DFT results

We ran DFT-LDA on Sc2GaN3 in P3m1 (on the lattice of In2GaN3) and found that its calculated E_gap is 2.31 eV.

We ran hybrid DFT (HSE06) on Cu2CoSnS4 in I-42m and found that its calculated E_gap is 1.53 eV.